Ti2PdAl3 [R-3m, no. 166], same cell size and shape as Zr2PdAl3
functional: PBEsol+DMFT
Sommerfeld coefficient: 30.630 mJ/(mol K²)

Pt2NiAgCo8 [P2/m, no. 10], under uniaxial strain of -1% in the [010] direction
functional: PBEsol+DMFT
Sommerfeld coefficient: 256.0 mJ/(mol K²)

Tl2VI5Br [I4mm, no. 107]
functional: PBEsol+DMFT
Sommerfeld coefficient: 74.538 mJ/(mol K²)

Pb2NbTaO6 [P4/mmm, no. 123], under an applied pressure of 8 GPa
functional: PBEsol+DMFT
Sommerfeld coefficient: 12.14 mJ/(mol K²)